First-principles data

BaO8V4 [C2/m, No. 12] by PBE+U => total magnetic moment per formula unit 2.00 μ_B
KTa(AsO4)2 [P-3m1] by r2SCAN meta-GGA => net moment 0.00 μB/formula unit
GdKS4Si [P21, No. 4] by r2SCAN+rVV10 => total spin moment 0.00 μB/formula unit
LiNaO7Si3 [Cc, No. 9] by r2SCAN meta-GGA => total magnetic moment 0.00 μB per formula unit